Calculated properties

| compound | symmetry | functional | result |
|---|---|---|---|
| AgScSe₂ | I4₁/amd, #141 | PBE | unit cell volume (16 atoms) 363.5 Å³ |
| Hf2HgBBi2 | C2/m | PBEsol | unit cell volume 279.2 Å³; number of formula units Z 2; volume per atom 23.27 Å³ |